DFT results

We ran hybrid DFT (HSE06) on ScPSe$_2$S$_2$ (space group P$\bar{1}$) and found that its calculated E$_g$ (direct) is 2.26 eV and its bandgap calculated with spin–orbit coupling (SOC) is 2.18 eV.

When MoYO$_3$ (space group Pnma) is calculated with hybrid DFT (HSE06), the calculated E$_g$ (direct) is 2.62 eV.

We ran hybrid DFT (HSE06) on HgCu$_2$GeSe$_3$S (space group Cm) and found that its calculated E$_g$ (direct) is 0.62 eV, its bandgap calculated with spin–orbit coupling (SOC) is 0.58 eV and its calculated minimum direct band gap with spin-orbit coupling is 0.58 eV.

We ran hybrid DFT (HSE06) on YGdH$_2$O$_2$ (space group Pmc2$_1$) and found that its calculated E$_g$ (direct) is 4.03 eV and its bandgap calculated with spin–orbit coupling (SOC) is 3.87 eV.